Simulation summary

formula, space group, theory, remark, E_form [eV/atom]
Hf2TaWS4Se4, C2/m, r²SCAN+D3(BJ), -, -1.19
SrCu2Sn, P63/mmc, GGA-PBEsol, -, -0.26
SrCu, R-3m, MS1, doubtful: it includes the strain energy of another functional's geometry, -0.08
Ta5MoCo4, P4/mmm, MACE-MPA-0 (machine-learned potential), -, -0.13
Ag8Ge, I4/mmm, mBEEF, -, 0.04
LaAg2Al3, P6/mmm, LDA, -, -0.43
Cu3GeTe4, I-42m, PET-OMat-S (machine-learned potential), -, -0.12
HfMoTi2Si4, Pm, PET-OMat-S (machine-learned potential), -, -0.64